Simulation summary

Q: What does DFT-r2SCAN give for Al3AgSc4 (Pmmm)?
A: The shear modulus is 40.4 GPa, the elastic modulus is 104 GPa, the Poisson's ratio is 0.29, the crystallographic density D_x is 3.92 g cm⁻³, the bulk modulus is 83.0 GPa and the elastic anisotropy index Aᵁ is 5.0.

Task: estimate the DFT-HSE06 result for L12 TiIr3 (Pm-3m) (+2% biaxial strain in the (001) plane, other dimensions held).
Answer: minimum optical phonon frequency ω_min at the Γ point (imaginary modes negative) 118.8 1/cm

Q: What does Boltzmann equation in the hybrid HSE06 give for Mg3BO3F3 (P6_3/m)?
A: The proportion of lattice thermal conductivity due to interband phonon tunnelling at room temperature (Boltzmann transport, HSE06) is 5.38 %, the lattice thermal conductivity anisotropy ratio κ_max/κ_min at room temperature (BTE, HSE06) is 2.49, the smallest eigenvalue of κ_lat (HSE06, phonon BTE, T = 300 K) is 7.50 W/m-K, the mode-averaged relative phonon linewidth ⟨Γ/ω⟩ (HSE06 + BTE, 300 K) is 1.11 %, the orientationally averaged κ_ph at room temperature from the BTE with HSE06 force constants is 11.24 W/m-K and the κ_l,avg (HSE06, T = 300 K, grain size 20 nm) is 5.71 W/m-K.

Q: What does r2SCAN+rVV10 give for TiMgCu2S2Se2 (Fmm2)?
A: The electron effective mass is 0.78 m0.

Task: estimate the DFT-r2SCAN result for InPtNd (P-62m).
Answer: Fermi-level DOS projected onto Nd 5d orbitals (per eV per Nd atom) 1.04, Fermi-level DOS projected onto Pt 5d orbitals (per eV per Pt atom) 0.26, Fermi-level DOS projected onto In 5s orbitals (per eV per In atom) 0.037 and Fermi-level DOS projected onto In 5p orbitals (per eV per In atom) 0.89

Q: What does r2SCAN+rVV10 give for the (10-11) facet of alpha-CoI2?
A: The surface energy per unit area is 0.31 J/m2.

Task: estimate the DFT-r2SCAN result for Ru3Lu3Ce (R3m).
Answer: average interband ε₂ between 800 and 2500 nm 32

Q: What does r2SCAN+rVV10 shifted to the HSE06 gap give for C4H17B11 (P2_1/m)?
A: The refractive index at 589 nm for light polarized at 5° to a is 1.80, the refractive index n along [010] at λ = 589 nm is 1.84 and the refractive index at 589 nm nearly normal to the ab plane is 1.88.

Q: What does HSE06 + spin-orbit coupling give for electron transport in SnICl (Pnma)?
A: The Seebeck coefficient (1e+18 cm⁻³ doping, 300 K) is -519 uV/K, the Seebeck coefficient (1e+19 cm⁻³ doping, 300 K) is -321 uV/K, the Seebeck coefficient (1e+20 cm⁻³ doping, 300 K) is -137 uV/K and the Seebeck coefficient (1e+21 cm⁻³ doping, 300 K) is -45 uV/K.

Q: What does r2SCAN+rVV10 give for the Bi2Se3 (0001)/Te (10-10) interface?
A: The W_sep is 0.23 J/m2 and the shortest nearest-neighbor distance across the interface is 3.36 Å.

Q: What does r2SCAN shifted to the HSE06 gap give for TaPa2Na3N6 (C2/m)?
A: The refractive index at 589 nm normal to the ab plane is 2.28, the n (E ∥ a, λ = 589 nm) is 2.90 and the refractive index n along [010] at λ = 589 nm is 2.91.

Task: estimate the DFT-r2SCAN result for a random substitutional alloy of Ti3Si0.5As0.5 (P4_2/n).
Answer: atomic volume 16.4 A^3/atom

Task: estimate the DFT-PBEsol result for Nb3N (C222_1).
Answer: total magnetic moment per atom 0.00 μ_B/atom

Q: What does r2SCAN+rVV10 give for ZnAu3Sr2Sb4 (P-4m2)?
A: The atomic volume is 25.4 A^3/atom.

Q: What does DFT-r2SCAN give for Al7Cu5Zr (Imm2)?
A: The Fermi-level DOS projected onto Zr 4d orbitals (per eV per Zr atom) is 0.85, the Fermi-level DOS projected onto Cu 3d orbitals (per eV per Cu atom) is 0.053 and the Fermi-level DOS projected onto Al 3p orbitals (per eV per Al atom) is 0.17.

Task: estimate the DFT-r2SCAN result for AlMo3C (Cmcm).
Answer: atomic volume 13.5 A^3/atom